[phonons alone in r2SCAN, at 300 K] H₃Li₃Pt₂ (#139): mean free path of electrons at 300 K in r2SCAN = 19.8 nm
[DFT-PBE] I₂O₂Ta (#139): energy of formation = -1.53 eV per atom
[r2SCAN+rVV10] H₄LaPt (#71): net moment = 0.00 μB per atom
[r2SCAN+U+rVV10] CsNiClF2 (Ama2): density = 4.18 g/cm³, energy above competing phases = 58 meV/atom
[vdW-DF-cx] HfOSe (#129): net moment = 0.00 μB per atom
[DFT-PBEsol] Au₂Mn (#139), (001) surface plane, d_slab = 4.3 Å: net moment = 1.49 μB per atom
[DFT-r2SCAN] Al₂GaV (#131): net moment = 0.00 μB per atom
[r2SCAN+U] FeO₁₀Sr₉ (#11): volume = 17.0 Å³ per atom
[r2SCAN+U] MnO₇SbY₂ (#74) (remark: the magnetic order is undecided): largest atomic moment = 3.42 μB, magnetisation = 0.00 T, lead of parallel spins over the best other order = -1 meV per magnetic atom
[r2SCAN+U] CsNiO₂ (#122): density = 5.27 g/cm³
[PBEsol+DMFT at 600 K with a fixed double counting, paramagnetic] Co₄Fe₃Ge (#229), double counting: fixed, kelvin: 600: paramagnet's gap by DMFT = 0.0 eV, paramagnet's largest lasting local moment along one axis by DMFT = 2.5 μB, largest instantaneous local moment along one axis by DMFT = 2.73 μB
[r2SCAN+rVV10] BaCl₃O₃Re (#8): net moment = 0.00 μB per atom